DFT results

Q: What does r²SCAN+rVV10 with HSE06 band edges give for P-3m1 lanthanum oxysulfide (0001) with an I4_1/a hafnium germanate (001) overlayer?
A: The valence offset (film less substrate) is -2.33 eV and the conduction offset (film less substrate) is -0.173 eV.

Task: estimate the r2SCAN result for Ba7Ir(BO3)6 (R-3).
Answer: elastic constant (C15) 1.6 GPa